formula; space group; case; functional; remark; adsorption energy of hydrogen from HSE06 with the D4 dispersion correction [eV]
Zr₃N₄ (zirconium(IV) nitride); Pnma, no. 62; (100) surface plane; the study of adsorption in HSE06+D4 (starting from r2SCAN's structures); at this coverage; -0.84